| Compound | Symmetry | Method | Result |
|---|---|---|---|
| Al$_{6}$CoNiRu | P3m1 | SevenNet-l3i5 (machine-learned potential) | volume of the conventional unit cell 139.9 Å³; number of formula units Z 1; volume per atom 15.55 Å³ |
| Br$_{2}$Cl$_{2}$HgK$_{2}$ | C2/m | DFT (LDA) | volume of the unit cell 404.7 Å³; number of formula units Z 2 |
| Hf2MoSiC4 | P3m1 | vdW-DF3-opt2 | volume of the unit cell 109.7 Å³; number of atoms in the cell 8 |
| La2Ru2CPb2 | C2/m | DFT-r2SCAN | unit cell volume 323.8 Å³; number of formula units Z 2; volume per atom 23.13 Å³ |
| BaAl2HfO6 | P4/mmm | r2SCAN+rVV10 | unit-cell volume (10 atoms) 103.4 Å³; volume per atom 10.34 Å³ |
| CdHg$_{4}$STe$_{4}$ | Imm2 | DFT-r2SCAN | volume of the conventional unit cell (20 atoms) 666.9 Å³ |
| InNi$_{4}$O$_{14}$Tl$_{3}$ | R-3m | r2SCAN+U | unit-cell volume (hexagonal axes, Z = 3) 693.0 Å³ |
| CsCu$_{2}$S$_{4}$Ta | Ama2 | r2SCAN+rVV10 | conventional cell volume (Z = 4) 789.8 Å³ |
| N$_{2}$RuTa | P-6 | DFT-PBEsol | volume of the conventional unit cell 130.6 Å³; number of formula units Z 3 |
| C$_{22}$H$_{34}$Cu$_{2}$I$_{2}$O$_{4}$S$_{4}$ | C2/m | r2SCAN+rVV10 | conventional cell volume 1357 Å³; number of atoms in the cell 136 |
| Li$_{4}$O$_{7}$V$_{2}$ | C2/m | DFT-r2SCAN | cell volume 348.9 Å³; number of formula units Z 2 |
| B$_{2}$PSeTi$_{4}$ | P-6m2 | MACE-MPA-0 (machine-learned potential) | unit cell volume 111.9 Å³; number of formula units Z 1 |
| La5Ru4P4O6 | I4/mmm | DFT-r2SCAN | volume of the conventional unit cell 667.3 Å³; number of atoms in the cell 38 |
| hexagonal nickel monotelluride | - | DFT-PBEsol | volume of the conventional unit cell (Z = 2) 70.78 Å³; volume per atom 17.69 Å³ |
| tetragonal molybdenum monoboride | - | PET-MAD-S 1.6 (machine-learned potential) | cell volume 164.9 Å³; number of atoms in the cell 16 |
| AlB2-type chromium diboride | - | DFT-r2SCAN | volume of the conventional unit cell 23.46 Å³; number of atoms in the cell 3 |